Computed values

- Cl1 Zr1 (P-3m1, trigonal): optB86b-vdW exfoliation energy 20.8 meV/Å²
- AlSiSe3 (P-31m): r2SCAN+D4 exfoliation energy 14.0 meV/Å²
- B2 H8 Mg1 (P-3m1, trigonal), orbitals: B H Mg: r2SCAN+rVV10 exfoliation energy 8.5 meV/Å², share of B s at the top of a free layer's filled states 1 %, share of B p at the top of a free layer's filled states 52 %, share of H s at the top of a free layer's filled states 46 %, share of Mg s at the top of a free layer's filled states 0.0 %, share of B s at the bottom of a free layer's empty states 28 %
- Cl2 S1 Sr2 (P-3m1, trigonal): r2SCAN+rVV10 exfoliation energy 13.3 meV/Å²
- Br1 Lu1 O1 (P4/nmm, tetragonal): r2SCAN+D4 exfoliation energy 12.5 meV/Å²
- Al1 Ge1 Te1 (R-3m, rhombohedral): r2SCAN+rVV10 exfoliation energy 14.0 meV/Å²
- TlF (P4/nmm): r2SCAN+rVV10 exfoliation energy 20.5 meV/Å²
- Ga3 Hg1 Te2 (P3m1, trigonal): r2SCAN+rVV10 exfoliation energy 21.5 meV/Å²
- BiSb (R3m): r2SCAN+rVV10 exfoliation energy 27.3 meV/Å², exfoliation energy without the dispersion term 13.4 meV/Å²
- Ba2 Pt1 (P-3m1, trigonal): r2SCAN+rVV10 exfoliation energy 32.5 meV/Å²
- Bi3 Sb1 (Pnma, orthorhombic), orbitals: Bi Sb: r2SCAN+D4 exfoliation energy 29.6 meV/Å², share of Bi s at the top of a free layer's filled states 12 %, share of Bi p at the top of a free layer's filled states 34 %, share of Sb s at the top of a free layer's filled states 0.0 %, share of Sb p at the top of a free layer's filled states 52 %, share of Bi s at the bottom of a free layer's empty states 6 %
- Bi2 Po3 (R-3m, rhombohedral): rev-vdW-DF2 exfoliation energy 23.9 meV/Å²
- Bi4 Pt3 Te2 (P31m, trigonal): rev-vdW-DF2 exfoliation energy 45.9 meV/Å²
- F2 Li1 O2 P1 (P-42_1m, tetragonal): rev-vdW-DF2 exfoliation energy 8.6 meV/Å²
- Zn2P2Se6 (P-1): r2SCAN+rVV10 exfoliation energy 15.7 meV/Å²
- Br1 F1 Mn1 (Pmmn, orthorhombic): r2SCAN+rVV10 exfoliation energy 13.4 meV/Å²